formula	symmetry	system	theory	result	experiment
rhombohedral Pt2PdY4	#166	-	r²SCAN	bulk resistivity times mean free path along the axis where the product is largest 15.9 ×10⁻¹⁶ Ω m²	-
α-Cr	-	-	optB88-vdW	single-crystal elastic constant C33 451 GPa; single-crystal elastic constant C44 92.6 GPa; single-crystal elastic constant C66 92.6 GPa	C44 100.8 GPa (bcc, single crystal, 298 K)
triclinic SbTeS2	#1	on the lattice of AsTeS2	optB86b-vdW	calculated lowest direct band-gap energy E_dir 0.489 eV	-
triclinic InBa2Se4	#2	-	r2SCAN+rVV10	electron m* (∥ a) 0.27 m_0; effective mass mn* for electrons 17° away from the c axis 5.5 m_0; effective electron mass at 17° to the b* axis 7.5 m_0	-
monoclinic RhPd3Na4O8	#12	-	r²SCAN	average Bader charge of Na 0.87 e; average Bader charge of Pd 1.04 e; average Bader charge of Rh 1.59 e; average Bader charge of O -1.02 e	-
rhombohedral HfSe2O6	#146	-	r2SCAN+rVV10	electric field gradient Vzz at Hf -14.5 ×10²¹ V/m²; electric field gradient asymmetry η at the hafnium nucleus 0.00; size of the Hf NMR quadrupolar coupling CQ 1178 MHz; highest ν_NQR(Hf) 252 MHz	-
tetragonal Ni4Zr5P4	#87	-	r²SCAN	shear modulus μ 98.6 GPa; elastic modulus (E) 249 GPa; Poisson ratio 0.26; ρ_calc 7.03 g cm⁻³; bulk modulus −V(∂P/∂V) 176 GPa; universal anisotropy index A^U 0.07	-
tetragonal AgPdSr2N	#123	-	r²SCAN	C_abs/V of a small sphere in water (400–700 nm) 23 μm²/μm³; C_abs/V of a small sphere in water (700–1350 nm) 8.6 μm²/μm³	-
orthorhombic Sr2SiO4	#70	(011) face, top layer Sr, then O, from the bulk band edges	HSE	E_vac − E_CBM 0.80 eV	-
monoclinic C12H8FeMoN2O4	#11	-	r2SCAN+rVV10	electric field gradient Vzz at Fe 13.3 ×10²¹ V/m²; electric field gradient asymmetry η at the iron nucleus 0.42; electric field gradient Vzz at Mo -1.62 ×10²¹ V/m²; electric field gradient asymmetry η at the molybdenum nucleus 0.13; size of the Mo NMR quadrupolar coupling CQ 0.859 MHz; highest ν_NQR(Mo) 0.257 MHz	-
Au2SnF8	P-1	-	r2SCAN+rVV10 and r2SCAN	centre of the most intense infrared absorption band 477 cm^-1; integrated molar absorption coefficient of the strongest IR band 1108 km/mol; combined IR intensity of all vibrational modes 2958 km/mol; highest infrared-active longitudinal optical mode frequency 675 cm^-1	-
CsCl-type AlGd	#221	-	r²SCAN	distance between the nearest gadolinium and aluminum atoms 3.15 Å	-
cubic AlGa3Sb4	#215	-	r2SCAN+rVV10 and r2SCAN	hole Fröhlich coupling constant 0.069; hole-polaron binding energy Eb 2.1 meV; hole-polaron mass m_pol 0.32 m_0; average longitudinal optical (LO) phonon energy 30 meV	-
tetragonal RuMnGdGe2	#119	-	PBEsol+DMFT	largest screened d-shell local moment in the paramagnetic phase 2.768 Bohr magnetons; instantaneous d-shell moment (maximum over sites) 3.106 Bohr magnetons	-
C5H15NO7P2	P-1	-	r2SCAN+rVV10	incompressibility 22 GPa	-
chalcopyrite MgGeP2(110) with a tetragonal AgGaSe2(110) overlayer	-	-	r2SCAN+rVV10	W_sep 1.40 J/m^2; shortest film–substrate distance 2.31 Å; interface dipole 0.226 eV	-
Heusler InTiPd2	-	neutral Ti monovacancy (V_Ti), Ti-rich	r²SCAN	energy of formation 1.57 eV	-
hexagonal WO3	#193	P substitutional on O (P_O) (next to 1 W), 1 in 18	TASK	net μ_spin per cell 1 Bohr magnetons; highest spin moment of any atom 0.388 Bohr magnetons	-
SiS2	P21/c	(100) surface	r2SCAN+rVV10	surface energy per unit area 0.12 J/m^2	-
tetragonal Bi2Pt4Ti3Sb2	#121	-	r²SCAN	root mean square atomic displacement (Ti, ∥ c, 298 K) 0.073 Å; root mean square atomic displacement (Ti, ⊥ c, 298 K) 0.072 Å; root mean square atomic displacement (Pt, ∥ c, 298 K) 0.073 Å; root mean square atomic displacement (Pt, ⊥ c, 298 K) 0.073 Å; root mean square atomic displacement (Bi, ∥ c, 298 K) 0.069 Å; root mean square atomic displacement (Bi, ⊥ c, 298 K) 0.081 Å	-
rhombohedral AlCuCa2	#160	-	r2SCAN+rVV10	incompressibility 27 GPa	-
tetragonal AlGaCu2Se4	#121	Bi substitutional on Se (Bi_Se), 1 in 16	r²SCAN	calculated energy gap between occupied and unoccupied states 0.000 eV	-
Cs3Cr2Br9	P63/mmc	(10-11) surface, ending in Br over Cs	r2SCAN+U+rVV10	Cr magnetic moment (topmost sites, within atomic spheres) 2.86 Bohr magnetons	-
tetragonal BeCu2SiSe4	#121	free holes	HSE06 + SOC	largest ratio of power factor to scattering time at 300 K 8.1 ×10¹⁰ W/(m K² s); largest ratio of power factor to scattering time at 600 K 31 ×10¹⁰ W/(m K² s); largest ratio of power factor to scattering time at 900 K 59 ×10¹⁰ W/(m K² s)	-
orthorhombic Hf2S5	#63	-	r2SCAN+rVV10	formation enthalpy -1.50 eV per atom	-
orthorhombic SnGaSc	#63	-	r²SCAN	bulk resistivity times mean free path along the axis where the product is largest 17.6 ×10⁻¹⁶ Ω m²	-
monoclinic Ti2Fe2O7	#12	-	r2SCAN+U shifted to the HSE06 gap	zero-frequency electronic refractive index 2.13; optical dielectric constant 4.53; refractive index at a wavelength of 589 nm 2.21; Δn (long-wavelength limit) 0.103; refractive-index anisotropy at 589 nm 0.119; reciprocal dispersive power 18	-
GaP2O6F	C2/c	(021) surface, ending in O over PO2F, from the bulk band edges	r²SCAN	E_vac − E_CBM 4.16 eV	-
monoclinic PbS	#11	-	r2SCAN+rVV10	band gap pressure coefficient -130 meV/GPa; calculated band gap volume deformation potential 3.36 eV; calculated derivative of the smallest direct gap with respect to ln V 3.08 eV; bulk modulus −V(∂P/∂V) 25.9 GPa	PbS (galena, B1 (rock-salt), Fm-3m): pressure slope of the gap -91 meV/GPa (298 K); PbS (rocksalt (B1), Fm-3m): bulk modulus 62.8 GPa
rhombohedral Sc3LiCl8	#166	-	r2SCAN+rVV10	V/N 22.5 Å^3/atom	-
tetragonal SnNi2Ti2	#136	-	r²SCAN	1D u_rms(Ti) at 0 K 0.044 Å; 1D u_rms(Ni) at 0 K 0.041 Å; 1D u_rms(Sn) at 0 K 0.034 Å	-
TaMnSi	P-62m	-	r²SCAN	incompressibility 169 GPa	-